The Y_Al-C_Al complex in alpha-Al2O3 was studied in HSE06 (remark: the host may rearrange around C_Al–Y_Al(+3)), where its pairing energy ((C_Al-Y_Al)^3+ from C_Al^2+ + Y_Al^1+, > 0 is attractive) equals 0.48 eV.